Computed values

1. LiEuAsS3 (P21/c, no. 14): DFT-r2SCAN elastic constant (C46) 5.1 GPa
2. TaV2MoO6 (R3, no. 146): r2SCAN+U and HSE06 elastic constant (C15) 10.8 GPa
3. Rb2Zr3OF12 (R-3m, no. 166): DFT-r2SCAN elastic constant (C11) 164 GPa, elastic constant (C12) 60.8 GPa, elastic constant (C13) 25.6 GPa, elastic constant (C33) 75.1 GPa, elastic constant (C44) 22.9 GPa, elastic constant (C14) -1.5 GPa
4. La11V12O36 (P1): r2SCAN+U elastic constant (C45) -6.2 GPa, elastic constant (C46) -3.2 GPa, elastic constant (C56) -1.8 GPa